First-principles data

At the PBEsol level, an Au dopant on a Pd site (12-fold site) in strontium palladium phosphide SrPd3P (space group C2/m) (1 of 18 replaced) shows a DOS within ~0.4 eV of EF of 0.397 states/eV per atom.